DFT results

## LiBrO4·3H2O (No. 186), electron carriers
HSE06 + spin-orbit coupling results
Seebeck coefficient at 600 K (doping 1e+18 per cm³): -561 μV/K
Seebeck coefficient at 600 K (doping 1e+19 per cm³): -364 μV/K
Seebeck coefficient at 600 K (doping 1e+20 per cm³): -178 μV/K
Seebeck coefficient at 600 K (doping 1e+21 per cm³): -49 μV/K

## Rb2Cr2O7 (No. 15), electron carriers
r2SCAN + spin-orbit coupling results
remark: The electrons are so heavy that they may hop rather than move in bands, which the calculation assumes
Seebeck coefficient at 600 K (doping 1e+18 per cm³): -834 μV/K
Seebeck coefficient at 600 K (doping 1e+19 per cm³): -636 μV/K
Seebeck coefficient at 600 K (doping 1e+20 per cm³): -438 μV/K
Seebeck coefficient at 600 K (doping 1e+21 per cm³): -238 μV/K

## phenacite-type Ge3N4, hole carriers
HSE06 + spin-orbit coupling results
Seebeck coefficient at 600 K (doping 1e+18 per cm³): 772 μV/K
Seebeck coefficient at 600 K (doping 1e+19 per cm³): 574 μV/K
Seebeck coefficient at 600 K (doping 1e+20 per cm³): 376 μV/K
Seebeck coefficient at 600 K (doping 1e+21 per cm³): 177 μV/K

## Ca5GeSe6 (No. 12), electron carriers
r2SCAN + spin-orbit coupling results
Seebeck coefficient at 600 K (doping 1e+18 per cm³): -593 μV/K
Seebeck coefficient at 600 K (doping 1e+19 per cm³): -395 μV/K
Seebeck coefficient at 600 K (doping 1e+20 per cm³): -206 μV/K
Seebeck coefficient at 600 K (doping 1e+21 per cm³): -57 μV/K